DFT results

At the HSE06+D3(BJ) level, NbPtSe₄ in P2/m shows a unit cell volume of 124.3 Å³, a number of atoms in the cell of 6 and a volume per atom of 20.72 Å³.